At the r2SCAN+rVV10 level, LiO6SbSr3 (R-3c) shows a magnetic moment per formula unit of 0.00 μB. At the r²SCAN level, Al2CuN4P (Pc) shows a magnetic moment of 0.00 μB/formula unit. At the r²SCAN level, FeY4Zn3 (P4/mmm) (remark: another spin order may be lower) shows a total spin moment of 1.49 μB/formula unit. According to r2SCAN+U, F12Mg3Rb4V (Im-3m) has a magnetic moment per formula unit of 3.0 μB. According to r²SCAN, As2HfI2Zn2 (P-3m1) has a magnetic moment of 0.00 μB per formula unit. At the r²SCAN level, GaSiTi2 (Pmc2_1) shows a total magnetic moment of 0.00 μB per formula unit. According to r2SCAN+rVV10, GePdSe (P2_1/c) has a magnetic moment per formula unit of 0.00 μB. At the PBEsol level, HfNb2O8Ti (Cmm2) (remark: another spin order may be lower) shows a total spin moment of 1.62 μB/formula unit. According to PBEsol, Au4Fe3Ni (P2/m) (remark: another spin order may be lower) has a magnetic moment of 8.95 μB/formula unit. At the PBEsol level, M'-type GdO4Ta (remark: other calculations of this phase find no net moment) shows a net magnetic moment of 7.00 μB per formula unit. At the PBEsol level, As2C2LaTh3 (R-3m) shows a net magnetic moment of 0.00 μB per formula unit. According to r²SCAN, HfN6Zr4 (C2/m) has a total magnetic moment of 0.00 μB/formula unit. At the r²SCAN level, LaSnO (P4/nmm) shows a magnetic moment of 0.00 μB/formula unit. At the r2SCAN+rVV10 level, AgLiS2Zn (P2/m) shows a net magnetic moment of 0.00 μB per formula unit. At the r²SCAN level, Li2MgNi2O5 (Cm) shows a net magnetic moment of 2.0 μB per formula unit. According to r²SCAN, Hf7SiO16 (F-43m) has a total magnetic moment of 0.00 μB per formula unit. At the r²SCAN level, AlFeSi (Cmce) shows a magnetic moment of 0.00 μB per formula unit. According to r²SCAN, Cl3Ge (R-3c) has a magnetic moment of 0.00 μB per formula unit. At the r2SCAN+rVV10 level, Rb3CeBi2S6 (C2/m) shows a magnetic moment per formula unit of 1.00 μB. According to r2SCAN+rVV10, IrSSb (Pmn2_1) has a magnetic moment per formula unit of 0.00 μB. According to r²SCAN, ClNa3O4W (P4/nmm) has a total magnetic moment of 0.00 μB per formula unit. At the r²SCAN level, Ge2O7Sc2 (P-1) shows a total magnetic moment of 0.00 μB/formula unit. At the r2SCAN+U level, LiNbO3-type FeGaO3 shows a net magnetic moment of 0.00 μB/formula unit. According to r²SCAN, H26Mg7Sr6 (C2/m) has a total spin moment of 0.00 μB per formula unit. According to WC, Co3Ga4Mn (P4/mmm) has a net moment of 2.43 μB/formula unit. At the r²SCAN level, Gd2O2Te (P-3m1) shows a net magnetic moment of 0.00 μB per formula unit. According to r²SCAN, Ag2AsK (I4/mmm) has a net magnetisation per formula unit of 0.00 Bohr magnetons. According to HSE06+D3, Hg2O4S (P2/c) has a total magnetic moment of 0.00 μB/formula unit. At the r²SCAN level, AlCo3Si5 (Imm2) shows a net magnetic moment of 0.00 μB per formula unit. According to SCAN+rVV10, PuSn3 (Pm-3m) (remark: not the ground state) has a magnetic moment of 5.56 μB per formula unit. According to PBEsol, Hg2CuTi-type CoGaTi2 has a magnetic moment of 2.0 μB per formula unit. According to PBE, B2NiTa2 (P4/mbm) has a magnetic moment per formula unit of 0.00 μB.